formula  space group  method  density of states within about 0.2 eV of the Fermi level [states/eV per atom]
Nb5In3  Cmmm  LDA  0.657